We ran DFT-PBEsol on orthorhombic Ag11CuSn4 (Amm2, No. 38) and found that its volume of the conventional unit cell (32 atoms) is 577.5 Å³. When monoclinic Nb3WO8 (C2/m, No. 12) is calculated with PET-OMAD-S (machine-learned potential), the cell volume V (Z = 2) is 275.8 Å³. We ran DFT (r2SCAN) on orthorhombic RbAgH2Br4 (I222, No. 23) and found that its unit cell volume is 448.3 Å³ and its number of atoms in the cell is 16. When monoclinic Sn5Si3Ge2 (Cm, No. 8) is calculated with GFN1-xTB (tight binding), the unit cell volume is 550.5 Å³ and the number of formula units Z is 2. We ran DFT-PBE on orthorhombic AgCdVO4 (Pnma, No. 62) and found that its volume of the conventional unit cell (28 atoms) is 390.9 Å³. We ran DFT (r2SCAN) on hexagonal Y3NiCu2Al3 (P-62m, No. 189) and found that its unit cell volume (Z = 1) is 168.7 Å³. We ran MACE-MPA-0 (machine-learned potential) on TiMoPdSi3 (Amm2) and found that its unit cell volume (Z = 2) is 179.1 Å³. When orthorhombic SnSiO4 (Imm2, No. 44) is calculated with DFT-PBE, the unit cell volume is 515.2 Å³ and the number of atoms in the cell is 24. We ran DFT (r2SCAN) on monoclinic Hf5Ta3N12 (Pm, No. 6) and found that its volume of the unit cell is 227.0 Å³ and its number of atoms in the cell is 20. When tetragonal HfZrSe4 (I-4m2, No. 119) is calculated with DFT-PBE, the unit-cell volume is 325.0 Å³, the number of atoms in the cell is 12 and the volume per atom is 27.09 Å³. We ran r2SCAN+SOC on rhombohedral KTlI2 (R3m, No. 160) and found that its conventional cell volume (hexagonal axes) is 533.2 Å³ and its number of atoms in the cell is 12. When hexagonal ScTi2GeN2 (P63mc, No. 186) is calculated with DFT (r2SCAN), the cell volume is 148.7 Å³ and the number of atoms in the cell is 12. We ran hybrid DFT (HSE06) on orthorhombic V2MoSi (Ama2, No. 40) and found that its unit cell volume is 210.9 Å³ and its number of formula units Z is 4. When orthorhombic Cs3NaSi4 (Cmcm, No. 63) is calculated with DFT (r2SCAN), the volume of the unit cell is 1122 Å³, the number of formula units Z is 4 and the volume per atom is 35.05 Å³. We ran optPBE-vdW on trigonal LaZrCo2Ge2 (P-3m1, No. 164) and found that its cell volume is 112.1 Å³ and its number of formula units Z is 1. We ran MACE-MPA-0 (machine-learned potential) on tetragonal MgTa2O6 (magnesium tantalate) (P42/mnm, No. 136) and found that its cell volume is 211.9 Å³ and its number of atoms in the cell is 18. We ran DFT-PBEsol on orthorhombic BaAg2MnSe4 (I222, No. 23) and found that its unit cell volume is 389.5 Å³ and its number of formula units Z is 2. When K (Im-3m) is calculated with r2SCAN+rVV10, the conventional cell volume (2 atoms) is 148.9 Å³ and the volume per atom is 74.44 Å³. When trigonal Zr2NbC2N (P-3m1, No. 164) is calculated with OFR2, the unit cell volume (6 atoms) is 71.96 Å³ and the volume per atom is 11.99 Å³. We ran mBEEF on trigonal NaLiTa2S4 (P-3m1, No. 164) and found that its conventional cell volume (8 atoms) is 130.9 Å³. We ran MS2 on rhombohedral Zn2SeTe (R3m, No. 160) and found that its unit-cell volume (hexagonal axes, 12 atoms) is 302.5 Å³. We ran DFT (r2SCAN) on trigonal BaSrIn4O8 (P-31m, No. 162) and found that its conventional cell volume is 247.3 Å³ and its number of atoms in the cell is 14. We ran DFT-PBE on hexagonal Mo2Ga (P63/mmc, No. 194) and found that its conventional cell volume is 92.64 Å³ and its number of atoms in the cell is 6. When orthorhombic Cu2CdHfSe2Te2 (Fmm2, No. 42) is calculated with hybrid DFT (HSE06), the unit cell volume is 882.9 Å³, the number of formula units Z is 4 and the volume per atom is 27.59 Å³.